Computed values

Compound & Symmetry & Case & Functional & Longitudinal speed of sound in a polycrystal [km/s] & Transverse speed of sound in a polycrystal [km/s] & Elastic Debye temperature [K] \\
\hline
Zr$_8$Pt$_2$AgAu & I4/mmm & - & DFT (PBEsol) & 4.571 & 2.299 & 282.8 \\
BeCuAgSnTe4 & I-4 & - & DFT (PBEsol) & 3.602 & 1.801 & 198.5 \\
GaAlBSb$_3$ & Cc & P1-ordered, unlike-pair fraction 71% & PET-OMat-S (machine-learned potential) & 4.539 & 2.643 & 295.9 \\
HfTaB4 & Pmmm & - & DFT (PBEsol) & 7.131 & 4.466 & 695.3 \\
InGaN$_2$ & Pmc2$_1$ & - & DFT (PBEsol) & 6.240 & 3.359 & 471.3 \\
Ta$_2$Nb$_2$W$_4$BC$_3$ & Cm & - & DFT (PBEsol) & 5.949 & 3.393 & 476.5 \\
Y$_3$GaN & Pm-3m & - & PET-MAD-S 1.6 (machine-learned potential) & 5.827 & 3.538 & 418.8 \\